Calculated properties

- hexagonal GaS(0001) on a tetragonal KAgO(110) substrate: r2SCAN+rVV10 work of interfacial separation 0.26 J/m2, shortest interatomic distance across the interface 3.26 Å, dipole potential step across the interface 0.79 eV
- Pnma MoO3(100) on Cmcm BaZnOS(010): r2SCAN+rVV10 work of interfacial separation 0.414 J/m2, shortest interatomic distance across the interface 2.83 Å, dipole potential step across the interface 0.550 eV